Simulation summary

At the r²SCAN+U+rVV10 level, Co(OH)3 in Cm, monoclinic shows a unit cell volume of 190.7 Å³ and a number of formula units Z of 4.